Calculations on ReCrNb10 (space group I4/mmm, no. 139) with PBEsol yield a min. optical phonon freq. at Γ (imag. as negative) of 71.58 cm-1.
Calculations on Sn2Ge3 (space group R3m) with PBEsol (remark: metallic, and in good metals electrons carry most of the heat; the lattice part leaves out scattering by electrons, so may be too high) yield a min. optical phonon freq. at Γ (imag. as negative) of 32.48 cm-1, an orientation-averaged phonon thermal conductivity at room temperature of 17.64 W/m-K, a 300 K lattice thermal conductivity (LTC) transverse to the c axis of 19.16 W/m-K and an isotropic average of the lattice thermal conductivity tensor at room temperature in the absence of isotopic disorder of 18.94 W/m-K.
With HSE06, we obtain for BaSi2 (space group P6/mmm, no. 191) (under biaxial strain of -3% in the (11-20) plane) a min. optical phonon freq. at Γ (imag. as negative) of -70.98 cm-1.
Calculations on AuAgNa2Te2 (space group P-6m2, no. 187) with N12 yield a min. optical phonon freq. at Γ (imag. as negative) of 17.05 cm-1.
Calculations on AlMn2B2 MAB phase (+3% (001) biaxial strain, out-of-plane dimension fixed) with MACE-MPA-0 (machine-learned potential) yield a min. optical phonon freq. at Γ (imag. as negative) of 166.1 cm-1.
With r2SCAN, we obtain for Sn2CdPb2S5 (space group R-3m, no. 166) (+1.5% (0001) biaxial strain, out-of-plane dimension fixed) a min. optical phonon freq. at Γ (imag. as negative) of -50.39 cm-1.
With PET-OMat-S (machine-learned potential), we obtain for Al2CuAsTe2 (space group I-4m2, no. 119) a min. optical phonon freq. at Γ (imag. as negative) of 54.36 cm-1.
With HSE06, we obtain for GaLaSe2 (space group P2_1, no. 4) (under biaxial strain of +1% in the (001) plane) a min. optical phonon freq. at Γ (imag. as negative) of 53.18 cm-1.
With r2SCAN+D3(BJ), we obtain for In3BiS2Te4 (space group R3m, no. 160) a min. optical phonon freq. at Γ (imag. as negative) of -51.52 cm-1.
Calculations on BiTiLaO6 (space group P312, no. 149) with PBEsol yield a min. optical phonon freq. at Γ (imag. as negative) of 71.53 cm-1.
With r2SCAN, we obtain for AlTa2C MAX phase (space group P6_3/mmc, no. 194) (-3% (11-20) biaxial strain, out-of-plane dimension fixed) a min. optical phonon freq. at Γ (imag. as negative) of 73.56 cm-1.
Calculations on InGa5AlAs7 (space group R3m) with PET-MAD-S 1.6 (machine-learned potential) yield a min. optical phonon freq. at Γ (imag. as negative) of 31.22 cm-1.